Calculated properties

Al₂Si₄Se₁₁ in No. 2 | HSE06+D3 | volume of the conventional unit cell (17 atoms): 478.0 Å³ | volume per atom: 28.12 Å³
BaTiS₃ in No. 11 | r2SCAN+rVV10 | cell volume V: 242.4 Å³ | number of formula units Z: 2 | volume per atom: 24.24 Å³
Rb₂TiTe₂Se in No. 36 | r2SCAN+rVV10 | volume of the unit cell: 897.8 Å³ | number of atoms in the cell: 24
CuAgO in No. 67 | DFT (LDA) (remark: doubtful: it relaxed to a cell whose proportions differ from the given one's by over 8%) | unit-cell volume: 168.0 Å³ | number of formula units Z: 4